DFT results

MS2 predicts that sphene (CaTiSiO<sub>5</sub>) (C2/c, no. 15) has a volume of the conventional unit cell (Z = 4) of 368.3 Å³.

DFT-PBE gives Li<sub>4</sub>Rh<sub>7</sub>As<sub>6</sub> (Im-3m, no. 229) a unit cell volume of 516.1 Å³ and a number of formula units Z of 2.

SevenNet-l3i5 (machine-learned potential) gives Ti2NbRu3 (P4/mmm) a volume of the conventional unit cell (6 atoms) of 90.86 Å³ and a volume per atom of 15.14 Å³.

r²SCAN+SOC predicts that Ga<sub>4</sub>AlBN<sub>4</sub>Bi<sub>2</sub> (Cm, no. 8) has a volume of the conventional unit cell of 399.6 Å³ and a number of atoms in the cell of 24.

DFT (r2SCAN) gives Ta<sub>3</sub>W<sub>3</sub>C<sub>2</sub>N (P3, no. 143) a unit cell volume of 117.0 Å³ and a number of formula units Z of 1.

r²SCAN+U+rVV10 predicts that AgFeO(SeO<sub>3</sub>) (Pbca, no. 61) has a cell volume V of 681.5 Å³ and a number of formula units Z of 8.

DFT (r2SCAN) gives Cs<sub>2</sub>AgLaF<sub>6</sub> (Fm-3m, no. 225) a cell volume of 851.2 Å³ and a number of atoms in the cell of 40.

DFT-PBEsol predicts that AgNi<sub>2</sub>Al<sub>3</sub> (P2/m, no. 10) has a unit cell volume of 79.76 Å³ and a number of atoms in the cell of 6.

PET-OMat-S (machine-learned potential) gives Nb<sub>2</sub>Cr<sub>2</sub>CN (P4mm, no. 99) a conventional cell volume (6 atoms) of 69.47 Å³.

DFT-PBE gives CdAuAlO<sub>4</sub> (R3m, no. 160) a conventional cell volume (hexagonal axes, 21 atoms) of 272.3 Å³.

DFT-PBEsol gives CeO (R3m, no. 160) (remark: not the ground state) a unit cell volume (hexagonal axes, Z = 3) of 119.0 Å³ and a volume per atom of 19.84 Å³.

WC gives SrS2 (Immm) a unit-cell volume (Z = 2) of 155.3 Å³ and a volume per atom of 25.88 Å³.

DFT-PBEsol predicts that HfAuAg (I4mm, no. 107) has a volume of the unit cell (Z = 2) of 107.5 Å³.

DFT-PBEsol gives CsNaBi<sub>2</sub>Ti<sub>4</sub>O<sub>12</sub> (Amm2, no. 38) a cell volume V of 545.2 Å³ and a number of atoms in the cell of 40.

DFT (r2SCAN) predicts that Rh<sub>7</sub>AsP<sub>3</sub> (P4/nmm, no. 129) has a volume of the conventional unit cell of 332.4 Å³ and a number of formula units Z of 2.

PET-OMat-S (machine-learned potential) gives Y<sub>3</sub>PdZn<sub>3</sub>Si<sub>2</sub> (P-62m, no. 189) a cell volume (9 atoms) of 174.7 Å³.

r²SCAN+rVV10 gives Hf(SeO3)2 (P-3) a cell volume V of 134.4 Å³ and a number of formula units Z of 1.

SCAN predicts that rhombohedral CrBr<sub>3</sub> has a unit-cell volume (hexagonal axes) of 665.5 Å³ and a number of formula units Z of 6.

hybrid DFT (HSE06) predicts that CoPtSi (F-43m, no. 216) has a cell volume of 161.3 Å³ and a number of atoms in the cell of 12.

DFT-PBEsol gives In<sub>5</sub>NP<sub>3</sub>As (Imm2, no. 44) a volume of the unit cell of 471.1 Å³ and a number of atoms in the cell of 20.

DFT (r2SCAN) predicts that ScZnGa (P-62m, no. 189) has a cell volume V of 155.9 Å³ and a number of formula units Z of 3.

DFT-PBE gives Rb<sub>2</sub>PdC<sub>2</sub> (P-3m1, no. 164) a unit cell volume (Z = 1) of 136.3 Å³ and a volume per atom of 27.25 Å³.

r²SCAN+rVV10+SOC gives PbSnTe<sub>2</sub> (Pmmn, no. 59) a unit cell volume (Z = 2) of 261.8 Å³ and a volume per atom of 32.73 Å³.

r²SCAN+D4 gives Hf2TiTe2 (I4/mmm) a volume of the unit cell (10 atoms) of 245.1 Å³.

DFT-PBE predicts that Sc2O3 (R3m) has a cell volume V (hexagonal axes, 15 atoms) of 187.4 Å³.

DFT (r2SCAN) predicts that ScInO<sub>3</sub> (R-3, no. 148) has a unit cell volume (hexagonal axes) of 366.3 Å³ and a number of formula units Z of 6.

r²SCAN-L predicts that NaBiSe<sub>2</sub> (R3m, no. 160) has a volume of the unit cell (hexagonal axes, 12 atoms) of 329.0 Å³ and a volume per atom of 27.42 Å³.

SevenNet-0 (machine-learned potential) gives PbTi<sub>2</sub>HfO<sub>6</sub> (R32, no. 155) a cell volume (hexagonal axes, Z = 3) of 360.3 Å³.

r²SCANh predicts that TlSr<sub>20</sub>Au<sub>7</sub>O<sub>32</sub> (I-42m, no. 121) has a unit cell volume of 1811 Å³ and a number of atoms in the cell of 120.

DFT (r2SCAN) predicts that Zr<sub>8</sub>Si<sub>2</sub>C<sub>7</sub> (R-3m, no. 166) has a volume of the unit cell (hexagonal axes) of 719.6 Å³ and a number of atoms in the cell of 51.

DFT (r2SCAN) gives PdIn<sub>3</sub> (Pnma, no. 62) a volume of the conventional unit cell of 345.6 Å³, a number of formula units Z of 4 and a volume per atom of 21.60 Å³.

DFT (r2SCAN) predicts that Ca<sub>3</sub>Ga (Fm-3m, no. 225) has a unit cell volume (16 atoms) of 484.8 Å³.